Computed values

At the r²SCAN+rVV10 level, cesium rubidium thallium chloride (Cs3Rb2TlCl6) (C2/m) shows a bulk over shear modulus of 2.54, a longitudinal sound speed of 2.76 km/s, a transverse sound speed of 1.40 km/s, a mean sound speed of 1.57 km/s, a Debye temperature of 140 K and a minimum lattice thermal conductivity of 0.28 W/(m K). At the r2SCAN level, GaCu2SeS2 (Cc) (remark: metallic, and in good metals electrons carry most of the heat) shows a bulk over shear modulus of 2.81, a longitudinal sound speed of 4.93 km/s, a transverse sound speed of 2.42 km/s, a mean sound speed of 2.72 km/s, a Debye temperature of 303 K and a minimum lattice thermal conductivity of 0.76 W/(m K). At the r2SCAN level, intermetallic Mn2NiPt6 (Fmmm) (remark: metallic, and in good metals electrons carry most of the heat) shows a bulk over shear modulus of 2.47, a longitudinal sound speed of 4.42 km/s, a transverse sound speed of 2.27 km/s, a mean sound speed of 2.54 km/s, a Debye temperature of 310 K and a minimum lattice thermal conductivity of 0.84 W/(m K). According to r2SCAN, manganese boride (Mn3B) (I-4) (remark: metallic, and in good metals electrons carry most of the heat) has a bulk over shear modulus of 1.14, a longitudinal sound speed of 6.36 km/s, a transverse sound speed of 4.05 km/s, a mean sound speed of 4.45 km/s, a Debye temperature of 611 K and a minimum lattice thermal conductivity of 1.7 W/(m K). According to r2SCAN, SnGaAsO6 (P-31c) has a bulk over shear modulus of 1.82, a longitudinal sound speed of 7.69 km/s, a transverse sound speed of 4.33 km/s, a mean sound speed of 4.82 km/s, a Debye temperature of 662 K and a minimum lattice thermal conductivity of 1.9 W/(m K). According to r2SCAN, intermetallic Ca3Pt7Al2 (R-3m) (remark: metallic, and in good metals electrons carry most of the heat) has a bulk over shear modulus of 2.28, a longitudinal sound speed of 4.38 km/s, a transverse sound speed of 2.30 km/s, a mean sound speed of 2.57 km/s, a Debye temperature of 291 K and a minimum lattice thermal conductivity of 0.72 W/(m K). According to r²SCAN+U, W4O24P5 (Cc) has a bulk over shear modulus of 1.60, a longitudinal sound speed of 4.77 km/s, a transverse sound speed of 2.79 km/s, a mean sound speed of 3.09 km/s, a Debye temperature of 378 K and a minimum lattice thermal conductivity of 0.97 W/(m K). According to r²SCAN+U, zinc cobalt tungsten oxide (Zn2CoWO6) (R3) has a bulk over shear modulus of 2.47, a longitudinal sound speed of 5.89 km/s, a transverse sound speed of 3.02 km/s, a mean sound speed of 3.38 km/s, a Debye temperature of 457 K and a minimum lattice thermal conductivity of 1.4 W/(m K). At the r2SCAN level, intermetallic Ho3Tl5 (Cmcm) (remark: metallic, and in good metals electrons carry most of the heat) shows a bulk over shear modulus of 2.67, a longitudinal sound speed of 2.79 km/s, a transverse sound speed of 1.40 km/s, a mean sound speed of 1.57 km/s, a Debye temperature of 157 K and a minimum lattice thermal conductivity of 0.35 W/(m K). According to r2SCAN, intermetallic Hf4FeRu3 (Pmmm) (remark: metallic, and in good metals electrons carry most of the heat) has a bulk over shear modulus of 1.92, a longitudinal sound speed of 4.95 km/s, a transverse sound speed of 2.75 km/s, a mean sound speed of 3.06 km/s, a Debye temperature of 357 K and a minimum lattice thermal conductivity of 0.89 W/(m K). According to r2SCAN, 4H-Ge has a bulk over shear modulus of 1.29, a longitudinal sound speed of 5.24 km/s, a transverse sound speed of 3.23 km/s, a mean sound speed of 3.57 km/s, a Debye temperature of 374 K and a minimum lattice thermal conductivity of 0.81 W/(m K). In the lab, Ge (Fd-3m) shows a longitudinal speed of sound of 5.18 km/s (293 K) and a transverse speed of sound of 3.1 km/s (293 K). In the lab, Ge (diamond, Fd-3m) shows a Debye temperature of 360 K (mean value). According to r2SCAN, AgGeF5 (C2/c) has a bulk over shear modulus of 3.22, a longitudinal sound speed of 3.51 km/s, a transverse sound speed of 1.64 km/s, a mean sound speed of 1.85 km/s, a Debye temperature of 224 K and a minimum lattice thermal conductivity of 0.63 W/(m K).